Calculated properties

Task: estimate the HSEsol result for Sr2CuPdCl8 [Fmmm] (remark: not the ground state).
Answer: net magnetic moment 1.00 μB per formula unit

Task: estimate the r2SCAN meta-GGA result for Ti2Fe2Ru2SnSb [R-3m].
Answer: net magnetic moment 0.00 μB per formula unit

Task: estimate the r²SCAN+rVV10 result for SbAs3Se6 [P21/m].
Answer: net magnetic moment 0.00 μB per formula unit

Q: What does r2SCAN meta-GGA give for K2PdPo2 [Immm]?
A: The net magnetic moment is 0.00 μB per formula unit.

Q: What does rev-vdW-DF2 give for SrI2 [Pnma]?
A: The net magnetic moment is 0.00 μB per formula unit.

Q: What does GGA-PBE give for CoPdGe [P3m1] (remark: another spin order may be lower)?
A: The net magnetic moment is 1.06 μB per formula unit.

Task: estimate the r²SCAN+rVV10 result for PbCl2 [Fm-3m].
Answer: net magnetic moment 0.00 μB per formula unit

Q: What does r²SCAN+rVV10 give for K2SnAs2Se6 [P-3]?
A: The net magnetic moment is 0.00 μB per formula unit.

Q: What does r²SCAN+rVV10 give for Sc3Cu4Si4 [Immm]?
A: The net magnetic moment is 0.00 μB per formula unit.

Q: What does r²SCAN+rVV10 give for Rb3GdBr6 [C2]?
A: The net magnetic moment is 7.0 μB per formula unit.

Q: What does r²SCAN+rVV10 give for Cs2SbS2 [C2/m]?
A: The net magnetic moment is 0.00 μB per formula unit.

Task: estimate the r2SCAN meta-GGA result for NbV2Fe3 [P4/mmm].
Answer: net magnetic moment 3.04 μB per formula unit

Q: What does r2SCAN meta-GGA give for Sc4Ta2C5 [C2/m] (remark: the magnetic order is undecided)?
A: The net magnetic moment is 0.59 μB per formula unit.

Task: estimate the r²SCAN+rVV10 result for LiGa5 [P6/mmm].
Answer: net magnetic moment 0.00 μB per formula unit

Q: What does GGA-PBEsol give for ZrFeH3 [Cmcm] (remark: the magnetic order is undecided)?
A: The net magnetic moment is 0.00 μB per formula unit.

Task: estimate the BEEF-vdW result for monoclinic TaNi3.
Answer: net magnetic moment 0.00 μB per formula unit

Task: estimate the GGA-PBEsol result for Gd2Ni2GeSi [P-6m2] (remark: another spin order may be lower).
Answer: net magnetic moment 14.28 μB per formula unit

Q: What does WC give for MnCo5P [P4/mmm] (remark: another spin order may be lower)?
A: The net magnetic moment is 1.82 μB per formula unit.

Task: estimate the r2SCAN meta-GGA result for CsAg2HfF8 [C2/m].
Answer: net magnetic moment 1.00 μB per formula unit

Task: estimate the r²SCAN+rVV10 result for YAu3O6 [C2/c].
Answer: net magnetic moment 0.00 μB per formula unit

Q: What does r2SCAN meta-GGA give for Gd2W4O15 [P21/c] (remark: the magnetic order is undecided)?
A: The net magnetic moment is 0.00 μB per formula unit.

Task: estimate the r2SCAN meta-GGA result for VO [Pmmn].
Answer: net magnetic moment 0.00 μB per formula unit

Q: What does PBE+U give for Eu3Ga2P4 [C2/c]?
A: The net magnetic moment is 21.00 μB per formula unit.

Task: estimate the r²SCAN+rVV10 result for Tl2WBr6 [I4/m].
Answer: net magnetic moment 0.00 μB per formula unit